Calculated properties

r²SCAN+U gives Cs2KCuF6 double perovskite a calculated band gap of 2.7 eV.

DFT-r2SCAN predicts that HfRu2IrB (P4/mmm, tetragonal) (remark: metallic, and in good metals electrons carry most of the heat) has a bulk over shear modulus of 1.60, a longitudinal sound speed of 5.95 km/s, a transverse sound speed of 3.48 km/s, a mean sound speed of 3.86 km/s, a Debye temperature of 479 K and a minimum lattice thermal conductivity of 1.3 W/(m K).

DFT-HSE06 predicts that the (11-20) lead metastannate surface (R-3, rhombohedral) (slab thickness = 8.2 Å) has a surface electron affinity of 2.8 eV.

r²SCAN+rVV10 gives the CuInTe2(110)/InAs(110) interface (remark: this method missed its lab check) a conduction offset (film less substrate) of 0.72 eV.

r²SCAN+rVV10 predicts that Ba2PdUS6 (C2/m) has a calculated band gap of 0.5 eV.

DFT-PBEsol gives Sr3Pb3Sn2O2 (R-3m, rhombohedral) (superlattice period 2 + 2) a density of states within about 0.4 eV of the Fermi level of 0.323 states/eV per atom.

DFT-r2SCAN predicts that In6AsO12 (R-3) has a bulk modulus of 126 GPa.

DFT-r2SCAN predicts that Ca3UZr2N6 (C2/m) has a magnetisation of 0.071 T and a spin polarisation at Fermi level of -1 %.

DFT-HSE06 gives In2MoO6 (P42/mnm, tetragonal) (temperature: 300) a lattice thermal conductivity along c at 300 K by the Boltzmann equation in HSE06 of 5.57 W/(m K).

DFT-r2SCAN predicts that Zn3GaCr8S16 (R3m, rhombohedral) has a vibrational free energy (50 K) of 46 meV/atom, a vibrational free energy (100 K) of 44 meV/atom, a vibrational free energy (200 K) of 33 meV/atom, a vibrational free energy (298 K) of 12 meV/atom, a vibrational free energy (600 K) of -92 meV/atom and a vibrational free energy (1000 K) of -288 meV/atom.

DFT-r2SCAN predicts that Al2SiS (I-42d, tetragonal) has a strongest Raman line of 325 cm-1, a strongest Raman line percent of area of 71, a strongest Raman line efficiency of 5100 ×10⁻⁹ per cm per sr, a total Raman efficiency of 7100 ×10⁻⁹ per cm per sr and a mean electronic permittivity of 8.70.

DFT-r2SCAN predicts that the (20-1) surface of Ba2Mg3Si4 (C2/m) (ending in Mg over Mg and Si) has a surface energy of 0.6 J/m².

DFT-r2SCAN gives the (105) SrAu2Al2 surface (I4/mmm, tetragonal) a work function of 3.3 eV.

DFT-HSE06 predicts that K2U2O7 (P21/c) has a calculated least direct gap of 3.61 eV, a calculated band gap with spin-orbit coupling of 3.11 eV and a calculated least direct gap with spin-orbit coupling of 3.11 eV.

DFT-r2SCAN gives Zr5Ga3 (P63/mcm) a states at the Fermi level per eV per atom of its element (Zr 4d) of 0.88, a states at the Fermi level per eV per atom of its element (Ga 4s) of 0.007 and a states at the Fermi level per eV per atom of its element (Ga 4p) of 0.15.

r²SCAN+rVV10 gives Cs3HIBr (P21/m, monoclinic) an energy of formation of -1.3 eV per atom.